* Au14GaGe (Amm2, #38): r2SCAN states at Fermi level with spin-orbit coupling 0.27 per eV per atom
* NbPtZn (Immm, #71): r2SCAN states at Fermi level with spin-orbit coupling 0.35 per eV per atom, cohesive energy with spin-orbit coupling 4.89 eV/atom
* HfZr5N6 (C2/m): r2SCAN states at Fermi level with spin-orbit coupling 0.31 per eV per atom, cohesive energy with spin-orbit coupling 7.15 eV/atom
* Zr5Ga2Sn (I4/mcm, #140): r2SCAN states at Fermi level with spin-orbit coupling 0.69 per eV per atom
* Ba4IrBr4 (C2/m, #12): r²SCAN+rVV10 states at Fermi level with spin-orbit coupling 0.40 per eV per atom
* YMg2Au (F-43m, #216): r2SCAN states at Fermi level with spin-orbit coupling 0.46 per eV per atom
* HfZrCCl2 (P3m1, #156): r²SCAN+rVV10 states at Fermi level with spin-orbit coupling 0.25 per eV per atom, cohesive energy with spin-orbit coupling 6.26 eV/atom
* Sr2CuPtO6 (I4/m, #87): r2SCAN states at Fermi level with spin-orbit coupling 0.31 per eV per atom
* MgHf2Zr3N6 (C2/m, #12): r2SCAN states at Fermi level with spin-orbit coupling 0.25 per eV per atom, cohesive energy with spin-orbit coupling 6.78 eV/atom
* Hf6CrBi2 (P-62m, #189): r2SCAN states at Fermi level with spin-orbit coupling 0.55 per eV per atom
* CaPt5Si2 (Immm): r2SCAN states at Fermi level with spin-orbit coupling 0.32 per eV per atom, cohesive energy with spin-orbit coupling 5.50 eV/atom
* Ca3PtAl3Sn2 (P-62m, #189): r2SCAN states at Fermi level with spin-orbit coupling 0.31 per eV per atom
* Li2PtSb (F-43m, #216): r2SCAN states at Fermi level with spin-orbit coupling 0.29 per eV per atom
* Sc2SbP (P63/mmc): r2SCAN states at Fermi level with spin-orbit coupling 0.23 per eV per atom
* Ta6Ru5Pd (Immm, #71): r2SCAN states at Fermi level with spin-orbit coupling 0.80 per eV per atom
* Ca2Os2I (P63/mmc, #194): r²SCAN+rVV10 states at Fermi level with spin-orbit coupling 0.22 per eV per atom
* Y2Pt5Cu2Au (P4/mbm): r2SCAN states at Fermi level with spin-orbit coupling 0.44 per eV per atom
* La2Ni3PtGa4 (P-4m2, #115): r2SCAN states at Fermi level with spin-orbit coupling 0.67 per eV per atom
* PtZn2Ga (P63/mmc, #194): r2SCAN states at Fermi level with spin-orbit coupling 0.20 per eV per atom
* Ca2InBiAs (P21/m, #11): r²SCAN+rVV10 states at Fermi level with spin-orbit coupling 0.16 per eV per atom
* W2MoTe2Se2S2 (P3m1): r²SCAN+rVV10 states at Fermi level with spin-orbit coupling 0.04 per eV per atom
* Ni3Ir2Ga3 (Cmmm, #65): r2SCAN states at Fermi level with spin-orbit coupling 0.53 per eV per atom
* Sc6RhIr5 (Cmmm, #65): r2SCAN states at Fermi level with spin-orbit coupling 0.21 per eV per atom, cohesive energy with spin-orbit coupling 6.20 eV/atom
* TaFeP (Pnma, #62): r2SCAN states at Fermi level with spin-orbit coupling 0.23 per eV per atom, cohesive energy with spin-orbit coupling 5.90 eV/atom